Calculated properties

Y$_2$Mn$_2$Ga$_2$Si (space group No. 12)
functional: r²SCAN
mean Si-site bond distance (CN = 2): 2.204 Å